DFT-r2SCAN run on Rh2ZnSn intermetallic (No. 225) finished: CIE L* = 75, CIE 1976 a* coordinate = -3, CIE b* = 6, CIELAB chroma C* = 6
DFT-r2SCAN run on Zr2NbBi intermetallic (No. 123) finished: CIE L* = 78, CIE 1976 a* coordinate = 2, CIE b* = 1, CIELAB chroma C* = 2
DFT-r2SCAN run on Chevrel-phase Mo6TbS8 finished: CIE L* = 73, CIE 1976 a* coordinate = -1, CIE b* = 5, CIELAB chroma C* = 5
DFT-r2SCAN run on calcium gold phosphide Ca6Au5P (No. 65) finished: CIE L* = 78, CIE 1976 a* coordinate = 3, CIE b* = 4, CIELAB chroma C* = 5
DFT-r2SCAN run on CaZnGa intermetallic (No. 62) finished: CIE L* = 82, CIE 1976 a* coordinate = -4, CIE b* = 3, CIELAB chroma C* = 5
DFT-r2SCAN run on Pt3Cu2 (R-3m) finished: CIE L* = 85, CIE 1976 a* coordinate = 1, CIE b* = 4, CIELAB chroma C* = 4
DFT-r2SCAN run on LaYRuCu intermetallic (No. 216) finished: CIE L* = 78, CIE 1976 a* coordinate = 0.00, CIE b* = 6, CIELAB chroma C* = 6
DFT-r2SCAN run on Ti2Pt8Si (Immm) finished: CIE L* = 81, CIE 1976 a* coordinate = -1, CIE b* = -1, CIELAB chroma C* = 1
DFT-r2SCAN run on lanthanum nickel antimonide La2Ni2Sb (No. 127) finished: CIE L* = 78, CIE 1976 a* coordinate = -1, CIE b* = 5, CIELAB chroma C* = 5
DFT-r2SCAN run on Ag3AuZn intermetallic (No. 12) finished: CIE L* = 94, CIE 1976 a* coordinate = -2, CIE b* = 15, CIELAB chroma C* = 15
DFT-r2SCAN run on Y2PO (No. 59) finished: CIE L* = 57, CIE 1976 a* coordinate = -6, CIE b* = -1, CIELAB chroma C* = 7
DFT-r2SCAN run on Mo2Fe3B2 (Cmmm) finished: CIE L* = 79, CIE 1976 a* coordinate = 0.00, CIE b* = 2, CIELAB chroma C* = 2